Simulation summary

TiV (space group P4/nmm), Nb substituting for Ti, 1 in 16 / r2SCAN+SOC / mean density of states in a window of roughly ±0.4 eV centred on E_F 1.470 states/eV per atom
Y4Ir2Ga (space group R-3m) / r²SCAN / single-crystal elastic constant C11 128 GPa / single-crystal elastic constant C12 85.1 GPa / single-crystal elastic constant C13 74.7 GPa / single-crystal elastic constant C33 130 GPa / single-crystal elastic constant C44 46.4 GPa / single-crystal elastic constant C14 6.3 GPa
LaScGa2Al2 (space group P-3m1), (10-10)-oriented surface, terminated by GaAl over LaSc / r²SCAN / directionally averaged tensile surface stress 1.6 N/m
Sc3Ir2PdAl3 (space group P-62m) / r²SCAN / density of states at the Fermi level 0.60 per eV per atom
Ba4ZnIn3 (space group P4/mmm) / r²SCAN / lightness (L*) 84 / a* coordinate in CIELAB color space 0.00 / CIELAB b* 2 / C* 2
LiHgPd2F8 (space group C2/m) / r²SCAN / effective mass of electrons 4.50 m₀
RbBa2Sb5 (space group Cmc21) / r2SCAN+rVV10 / volumetric mass density 5.33 g/cc / E_compound − E_competing phases 12 meV/atom / crystal binding energy relative to isolated atoms 3.21 eV per atom
Na6TlCl8 (space group Fm-3m) / r2SCAN+rVV10 / n(Tl 6s) per atom summed over filled states 1.5 / occupied Tl 6s band centre relative to the VBM -4.88 eV / n(Tl 6p) per atom summed over filled states 1.2 / n(Cl 3p) per atom summed over filled states 5.7 / occupied Cl 3p band centre relative to the VBM -3.05 eV
Ho2Cu2In (space group P4/mbm) / r²SCAN / interband ε_2 at 3 eV 12 / interband ε_2 at 5 eV 5.8
Zn3Cr4PaO12 (space group Im-3) / HSE06 / computed band gap E_g 0.00 eV
TlGeF3 (space group P21/m) / r2SCAN+rVV10 / exfoliation energy per unit area 20.3 meV Å⁻² / exfoliation energy 56 meV/atom / single-layer ionisation potential 6.58 eV
Y4ZnSe3 (space group Pm-3m) / r²SCAN / lightness (L*) 61 / a* coordinate in CIELAB color space 13 / CIELAB b* -2 / C* 13